Calculated properties

* Ni$_2$HfSi in Pnma: DFT-r2SCAN unit cell volume (16 atoms) 213.1 Å³
* Cd$_4$AsP$_7$ in P2: PET-OMAD-S (machine-learned potential) unit cell volume 265.3 Å³, number of formula units Z 1
* Rb$_2$MgI$_4$ in I4/mmm: DFT-r2SCAN unit cell volume 616.8 Å³, number of formula units Z 2
* NaIn$_2$ in P6$_3$/mmc: PET-MAD-S 1.6 (machine-learned potential) unit cell volume 157.0 Å³, number of formula units Z 2
* TiPtSi in F$\bar{4}$3m: DFT-PBE unit cell volume 205.6 Å³, number of atoms in the cell 12
* GaAl$_2$Sb$_3$ in Immm: DFT-r2SCAN unit cell volume (12 atoms) 276.9 Å³, volume per atom 23.08 Å³
* TiCoPtZn in F-43m: DFT-r2SCAN unit cell volume 219.8 Å³, number of atoms in the cell 16
* HfTaW$_2$Si$_4$ in Pmmm: DFT-r2SCAN unit cell volume 122.1 Å³, number of atoms in the cell 8
* In$_2$BP$_3$ in I$\bar{4}$m2: DFT-PBEsol unit cell volume 240.2 Å³, number of atoms in the cell 12, volume per atom 20.02 Å³
* SnNbO$_3$ in P$\bar{1}$: r2SCAN+rVV10 unit cell volume 1196 Å³, number of formula units Z 16
* α-disodium disulfide: PET-OMAD-S (machine-learned potential) unit cell volume (12 atoms) 265.8 Å³
* BaZn$_{15}$S$_{16}$ in Pm: r2SCANh unit cell volume (Z = 1) 657.6 Å³
* Ca$_3$ZnO in Pm$\bar{3}$m: DFT-r2SCAN unit cell volume 110.8 Å³, number of atoms in the cell 5, volume per atom 22.16 Å³
* cubic strontium nickelate: HSE12s (remark: doubtful) unit cell volume (Z = 1) 56.04 Å³
* BaZn(CO3)2 in R-3c: DFT-HSE06 unit cell volume (hexagonal axes) 754.8 Å³, number of formula units Z 6, volume per atom 12.58 Å³
* BaRh$_2$BiSb in P2$_1$/m: DFT-r2SCAN unit cell volume 241.2 Å³, number of formula units Z 2